1. YLu2C (space group #156): r2SCAN+D4 (remark: the magnetic order is undecided) magnetic moment 0.01 μB per formula unit
2. Al5Cu2Mn9 (space group #166): r2SCAN magnetic moment per formula unit 8.83 μB
3. Mn2OHF3 (space group #6): r2SCAN+U+rVV10 magnetic moment 0.00 μB per formula unit
4. tetragonal rutile VO2: SOGGA total spin moment 0.99 μB/formula unit
5. MnBi2Cs4Cl12 (space group #166): r2SCAN+rVV10 magnetic moment per formula unit 0.00 μB
6. IrMnO4 (space group #109): r2SCAN+U magnetic moment 2.0 μB/formula unit
7. Nb6InAl (space group F4132): r2SCAN total spin moment 0.00 μB/formula unit
8. Ni9PtMn2 (space group #65): r2SCAN (remark: another spin order may be lower) magnetic moment 14.27 μB/formula unit
9. FeCN2 (space group #187): r2SCAN net magnetic moment 0.00 μB/formula unit
10. AgBa2Fe2N3 (space group Cc): PBEsol magnetic moment 0.00 μB/formula unit
11. NiGa2 (space group Im-3m): r2SCAN magnetic moment 0.00 μB per formula unit
12. AlIrMn3 (space group #19): r2SCAN magnetic moment 0.00 μB/formula unit
13. Ru2SrCaO6 (space group #38): SCAN (remark: another spin order may be lower) net moment per formula unit 4.00 μB
14. CrCo2S4 (space group #74): r2SCAN magnetic moment per formula unit 0.00 μB
15. MnZn (space group Pm-3m): WC (remark: other calculations of this phase find no net moment) magnetic moment 2.79 μB/formula unit
16. MoV3Se2Te6 (space group #156): HSE06 (remark: another spin order may be lower) total magnetic moment 3.14 μB per formula unit
17. Ga2PtZr2 (space group #127): r2SCAN total magnetic moment 0.00 μB per formula unit
18. Th3Mn2N6 (space group #139): r2SCAN magnetic moment per formula unit 0.00 μB
19. LaRh2O6 (space group P-31m): optB88-vdW (remark: other calculations of this phase find no net moment) net moment 1.85 μB/formula unit
20. TaPaNa2O6 (space group #14): HSEsol total moment μ_tot 0.00 μB per formula unit
21. CoMn2Si (space group #216): r2SCAN total moment μ_tot 8.41 μB per formula unit
22. CrFe2Rh (space group I4/mmm): TASK total magnetic moment per formula unit 9.23 μB
23. InBi2K2RbS6 (space group #164): r2SCAN+rVV10 total magnetic moment 0.00 μB per formula unit
24. Al3GaO6 (space group #2): r2SCAN total magnetic moment per formula unit 0.00 μB
25. MnPS3 (space group C2/m): BLYP (remark: it relaxed far from the starting structure; in its own antiferromagnetic order) magnetic moment 0.00 μB/formula unit
26. FeFrTe2 (space group #71): r2SCAN+rVV10 total magnetization per formula unit 0.00 μ_B
27. OsGdSr2O6 (space group #12): r2SCAN net magnetic moment 0.00 μB/formula unit
28. AlBa2LiGe2 (space group #72): r2SCAN+rVV10 total moment μ_tot 0.00 μB per formula unit
29. RbI3 (space group #12): rev-vdW-DF2 magnetic moment per formula unit 0.00 μB
30. PbTi3N (space group #63): r2SCAN net moment per formula unit 0.00 μB
31. MnFeCo3Pd3 (space group P4mm): optB88-vdW (remark: another spin order may be lower) total magnetization per formula unit 11.94 μ_B
32. MgZnSi2O6 (space group R-3): r2SCAN+rVV10 net moment per formula unit 0.00 μB